According to DFT-r2SCAN, Na3LiP2O7 in C2221 has a highest polar longitudinal frequency of 1199 cm-1.
According to r²SCAN and HSE06, BaCu2Si2O7 in Pnma has a highest polar longitudinal frequency of 1035 cm-1.
According to r²SCAN and r²SCAN+rVV10, Zn(HSeO3)2·2H2O in P21/c has a highest polar longitudinal frequency of 3555 cm-1.
At the DFT-r2SCAN level, Sr3Ga3SbSi2O14 in P321 shows a highest polar longitudinal frequency of 1032 cm-1.